B2 Eu1 Ir2 La1 N2 in #99
functional: r2SCAN meta-GGA
number of 4f electrons per europium atom in filled states: 6.6
normalized first moment of the occupied Eu 4f projected density of states about E_F: -0.41 eV
number of 5d electrons per iridium atom in filled states: 7.9
normalized first moment of the occupied Ir 5d projected density of states about E_F: -3.13 eV
number of 2p electrons per boron atom in filled states: 2.1
normalized first moment of the occupied B 2p projected density of states about E_F: -4.89 eV

Y3RhIr2ZnSn2 in Amm2
functional: r2SCAN meta-GGA
number of 4d electrons per yttrium atom in filled states: 2.1
normalized first moment of the occupied Y 4d projected density of states about E_F: -2.63 eV
number of 4d electrons per rhodium atom in filled states: 8.5
normalized first moment of the occupied Rh 4d projected density of states about E_F: -2.45 eV
number of 5d electrons per iridium atom in filled states: 8.2
normalized first moment of the occupied Ir 5d projected density of states about E_F: -2.43 eV

Al8 Mn4 Yb1 in #139
functional: r2SCAN meta-GGA
number of 3p electrons per aluminum atom in filled states: 2.2
normalized first moment of the occupied Al 3p projected density of states about E_F: -3.54 eV

Au6 Mg5 Ni1 in #71
functional: r2SCAN meta-GGA
number of 3d electrons per nickel atom in filled states: 9.0
normalized first moment of the occupied Ni 3d projected density of states about E_F: -1.04 eV
number of 5d electrons per gold atom in filled states: 9.8
normalized first moment of the occupied Au 5d projected density of states about E_F: -5.03 eV

Co5 Ir4 Rh1 in #2
functional: r2SCAN meta-GGA
number of 3d electrons per cobalt atom in filled states: 7.6
normalized first moment of the occupied Co 3d projected density of states about E_F: -3.06 eV
number of 4d electrons per rhodium atom in filled states: 8.3
normalized first moment of the occupied Rh 4d projected density of states about E_F: -3.03 eV
number of 5d electrons per iridium atom in filled states: 8.0
normalized first moment of the occupied Ir 5d projected density of states about E_F: -3.55 eV

As4 Cu3 H1 Na5 O16 in #2
functional: r2SCAN+U
number of 4p electrons per arsenic atom in filled states: 1.2
occupied As 4p band centre relative to the VBM: -4.73 eV
number of 2p electrons per oxygen atom in filled states: 5.1
occupied O 2p band centre relative to the VBM: -2.57 eV

As1 Br3 Zn3 in #6
functional: r2SCAN+rVV10
number of 4p electrons per bromine atom in filled states: 5.6
occupied Br 4p band centre relative to the VBM: -3.59 eV

Si3 Sr5 in #140
functional: r2SCAN meta-GGA
number of 3p electrons per silicon atom in filled states: 4.1
normalized first moment of the occupied Si 3p projected density of states about E_F: -1.32 eV

Ag3 Ca4 Cu1 in #25
functional: r2SCAN meta-GGA
number of 3d electrons per copper atom in filled states: 9.9
normalized first moment of the occupied Cu 3d projected density of states about E_F: -2.82 eV
number of 4d electrons per silver atom in filled states: 9.9
normalized first moment of the occupied Ag 4d projected density of states about E_F: -5.22 eV

Ba1 S3 Te1 in #62
functional: r2SCAN+rVV10
number of 5p electrons per barium atom in filled states: 6.0
occupied Ba 5p band centre relative to the VBM: -12.26 eV
number of 5s electrons per tellurium atom in filled states: 1.8
occupied Te 5s band centre relative to the VBM: -11.58 eV
number of 5p electrons per tellurium atom in filled states: 3.2
number of 3p electrons per sulfur atom in filled states: 4.9

Rb7K5O6 in Amm2
functional: r2SCAN+rVV10
number of 4p electrons per rubidium atom in filled states: 6.0
occupied Rb 4p band centre relative to the VBM: -11.09 eV
number of 3p electrons per potassium atom in filled states: 6.0
occupied K 3p band centre relative to the VBM: -13.53 eV
number of 2p electrons per oxygen atom in filled states: 5.4
occupied O 2p band centre relative to the VBM: -0.39 eV

I1 In1 Pb1 Se1 in #160
functional: r2SCAN+rVV10
number of 4p electrons per selenium atom in filled states: 4.6
occupied Se 4p band centre relative to the VBM: -3.07 eV
number of 5p electrons per iodine atom in filled states: 5.2
occupied I 5p band centre relative to the VBM: -3.10 eV

Ba3 O9 Pb2 Th1 in #164
functional: r2SCAN meta-GGA
number of 5p electrons per barium atom in filled states: 5.9
occupied Ba 5p band centre relative to the VBM: -11.44 eV
number of 6s electrons per lead atom in filled states: 0.9
occupied Pb 6s band centre relative to the VBM: -6.89 eV
number of 6p electrons per lead atom in filled states: 0.9
occupied Pb 6p band centre relative to the VBM: -3.33 eV

Al2 Y2 Zn15 in #166
functional: r2SCAN meta-GGA
number of 4d electrons per yttrium atom in filled states: 3.0
normalized first moment of the occupied Y 4d projected density of states about E_F: -2.37 eV
number of 3d electrons per zinc atom in filled states: 10
normalized first moment of the occupied Zn 3d projected density of states about E_F: -8.06 eV
number of 3p electrons per aluminum atom in filled states: 3.3
normalized first moment of the occupied Al 3p projected density of states about E_F: -4.11 eV

Cu6 Ga1 Si1 in #25
functional: r2SCAN meta-GGA
number of 3d electrons per copper atom in filled states: 9.7
normalized first moment of the occupied Cu 3d projected density of states about E_F: -3.52 eV
number of 4s electrons per gallium atom in filled states: 1.3
normalized first moment of the occupied Ga 4s projected density of states about E_F: -7.40 eV
number of 4p electrons per gallium atom in filled states: 2.9
normalized first moment of the occupied Ga 4p projected density of states about E_F: -4.05 eV

VMn4Ga3 in P4/mmm
functional: r2SCAN meta-GGA
number of 4p electrons per gallium atom in filled states: 2.6
normalized first moment of the occupied Ga 4p projected density of states about E_F: -3.96 eV

Cu7 Y2 in #166
functional: r2SCAN meta-GGA
number of 4d electrons per yttrium atom in filled states: 2.3
normalized first moment of the occupied Y 4d projected density of states about E_F: -2.55 eV
number of 3d electrons per copper atom in filled states: 9.7
normalized first moment of the occupied Cu 3d projected density of states about E_F: -3.23 eV

La2AtBr5 in Pm
functional: r2SCAN+rVV10
number of 5d electrons per lanthanum atom in filled states: 1.7
number of 4f electrons per lanthanum atom in filled states: 0.2
occupied La 4f band centre relative to the VBM: -1.49 eV
number of 6p electrons per astatine atom in filled states: 5.2
occupied At 6p band centre relative to the VBM: -0.92 eV
number of 4p electrons per bromine atom in filled states: 5.4

Cu2 Li1 Sn1 in #194
functional: r2SCAN meta-GGA
number of 3d electrons per copper atom in filled states: 9.8
normalized first moment of the occupied Cu 3d projected density of states about E_F: -3.29 eV
number of 5s electrons per tin atom in filled states: 1.5
normalized first moment of the occupied Sn 5s projected density of states about E_F: -7.93 eV
number of 5p electrons per tin atom in filled states: 3.6
normalized first moment of the occupied Sn 5p projected density of states about E_F: -3.16 eV

olivine-type LiCdPO4
functional: r2SCAN meta-GGA
number of 4d electrons per cadmium atom in filled states: 9.9
occupied Cd 4d band centre relative to the VBM: -5.90 eV
number of 3p electrons per phosphorus atom in filled states: 1.1
occupied P 3p band centre relative to the VBM: -4.82 eV
number of 2p electrons per oxygen atom in filled states: 5.1
occupied O 2p band centre relative to the VBM: -2.66 eV

In3 Pd1 Sr1 in #107
functional: r2SCAN meta-GGA
number of 4d electrons per palladium atom in filled states: 9.4
normalized first moment of the occupied Pd 4d projected density of states about E_F: -2.99 eV
number of 5s electrons per indium atom in filled states: 1.2
normalized first moment of the occupied In 5s projected density of states about E_F: -5.45 eV
number of 5p electrons per indium atom in filled states: 2.2
normalized first moment of the occupied In 5p projected density of states about E_F: -2.62 eV

TlIO3 in R3m
functional: r2SCAN meta-GGA
number of 2p electrons per oxygen atom in filled states: 4.9
occupied O 2p band centre relative to the VBM: -2.35 eV

N1 V2 in #60
functional: r2SCAN meta-GGA
number of 3d electrons per vanadium atom in filled states: 3.8
normalized first moment of the occupied V 3d projected density of states about E_F: -2.47 eV
number of 2p electrons per nitrogen atom in filled states: 4.1
normalized first moment of the occupied N 2p projected density of states about E_F: -6.43 eV

Pt1 Sb1 Ti6 in #200
functional: r2SCAN meta-GGA
number of 3d electrons per titanium atom in filled states: 3.0
normalized first moment of the occupied Ti 3d projected density of states about E_F: -1.27 eV
number of 5d electrons per platinum atom in filled states: 8.8
normalized first moment of the occupied Pt 5d projected density of states about E_F: -3.94 eV
number of 5s electrons per antimony atom in filled states: 1.5
normalized first moment of the occupied Sb 5s projected density of states about E_F: -10.75 eV